| Compound | Symmetry | Theory | Remark | Result |
|---|---|---|---|---|
| PtCu6 | Fmmm | PBEsol | - | volume of the conventional unit cell 342.4 Å³; number of atoms in the cell 28; volume per atom 12.23 Å³ |
| CdSeO4 | Cmcm | MACE-MPA-0 (machine-learned potential) | - | unit cell volume 368.2 Å³; number of atoms in the cell 24 |
| InMgBiH6 | P3m1 | r2SCAN | - | unit cell volume 136.6 Å³; number of atoms in the cell 9 |
| Cd3SeTe2 | Imm2 | Stillinger-Weber (force field) | - | unit cell volume 381.2 Å³; number of formula units Z 2 |
| Ca3SnTa4O14 | R-3m | PBEsol | - | volume of the conventional unit cell (hexagonal axes) 860.2 Å³; number of atoms in the cell 66; volume per atom 13.03 Å³ |
| YNiSi2 | Amm2 | HSE06 | - | unit cell volume (8 atoms) 151.8 Å³ |
| Ga2AlP3 | P3m1 | GFN1-xTB (tight binding) | - | unit cell volume (6 atoms) 132.7 Å³ |
| CaMnO3 | Pm-3m | HSE12s | not the ground state | volume of the conventional unit cell 50.74 Å³; number of formula units Z 1 |
| MgGeN2 | P3m1 | PET-OMat-S (machine-learned potential) | - | unit-cell volume (4 atoms) 49.34 Å³ |
| Lu3Sc3Al2N | Fmm2 | PET-MAD-S 1.6 (machine-learned potential) | - | volume of the conventional unit cell (36 atoms) 746.1 Å³ |
| rutile TiO2 | P42/mnm | PBE | - | volume of the conventional unit cell (Z = 2) 63.93 Å³ |
| Bi2MgPdO6 | P21/c | r2SCAN | - | unit cell volume (20 atoms) 248.2 Å³; volume per atom 12.41 Å³ |
| UPt2Al3 | P6/mmm | rMS-RPBEl | not the ground state | unit cell volume 104.1 Å³; number of atoms in the cell 6 |
| AuInMoS4 | P-3 | r2SCAN+rVV10 | - | unit cell volume (Z = 8) 1375 Å³ |
| C9H9CrNO7 | Cc | r2SCAN+rVV10 | - | volume of the unit cell (Z = 4) 1150 Å³ |
| CuSnSbSe3 | Pmn21 | r2SCAN | - | unit cell volume 654.2 Å³; number of formula units Z 4 |
| HfZr3 | P63/mmc | r2SCAN | - | conventional cell volume (8 atoms) 185.4 Å³; volume per atom 23.18 Å³ |
| CsRuV2O8 | C2/m | r2SCAN | - | unit cell volume (24 atoms) 420.2 Å³ |
| Ag4Al4S5O3 | P1 | HSE06 | - | conventional cell volume 294.2 Å³; number of atoms in the cell 16 |
| SrAuAs | P63/mmc | r2SCAN | - | unit-cell volume (6 atoms) 148.7 Å³; volume per atom 24.78 Å³ |
| Mo3In | Pm-3n | r2SCAN | - | unit cell volume (Z = 2) 132.4 Å³ |
| LiBaF3 | Pm-3m | BLYP | - | volume of the unit cell (5 atoms) 67.85 Å³ |
| Ga2Al3As4P | R3m | GFN1-xTB (tight binding) | - | unit cell volume (hexagonal axes) 670.2 Å³; number of formula units Z 3 |
| wurtzite SiC | - | HSE06 | - | unit cell volume 41.07 Å³; number of formula units Z 2 |
| perovskite RbCoF3 | - | vdW-DF3-opt2 | - | volume of the unit cell 69.45 Å³; number of atoms in the cell 5 |
| Mn5CoIn6 | Immm | SevenNet-0 (machine-learned potential) | - | unit cell volume 467.1 Å³; number of formula units Z 2 |
| Cu2MgV2O8 | P21/c | r2SCAN | - | cell volume V 614.6 Å³; number of atoms in the cell 52; volume per atom 11.82 Å³ |
| La4Rh2Ag5 | P2/m | r2SCAN | - | conventional cell volume 269.8 Å³; number of atoms in the cell 11; volume per atom 24.53 Å³ |
| NaCa2PbCl8 | P2/m | r2SCAN+rVV10 | - | unit-cell volume (12 atoms) 328.6 Å³ |
| Sr3La3Sn4 | Amm2 | r2SCAN | - | unit cell volume 701.6 Å³; number of atoms in the cell 20 |
| In2Ga2BN5 | R3m | GFN1-xTB (tight binding) | - | volume of the conventional unit cell (hexagonal axes, Z = 3) 392.3 Å³ |
| Ca3Al2Se6 | R3 | r2SCAN+rVV10 | - | unit cell volume (hexagonal axes, 33 atoms) 914.8 Å³ |